Simulation summary

| Crystal | Space group | Method | Remark | Result |
|---|---|---|---|---|
| monoclinic Rb2Cd3Cl8 | C2/m, No. 12 | r²SCAN + spin-orbit coupling | - | valence spin splitting 0.00 meV; valence spin splitting coefficient α 0.00 eV Å; conduction spin splitting 0.00 meV; conduction spin splitting coefficient α 0.00 eV Å |
| double-layer TiNbS4 | - | r²SCAN+rVV10 | this method failed a lab check: work of separation | work of separation 0.347 J/m² |
| CsCl-type ScIr | - | revTPSS | - | calculated band gap 0.00 eV |
| Nb2MoSn | P42/mmc | r2SCAN | - | volume 17.8 Å³ per atom |